Simulation summary

r2SCAN+U predicts that tetragonal CrTiWO$_6$ in No. 102 has a magnetic moment of 4.00 μB per formula unit.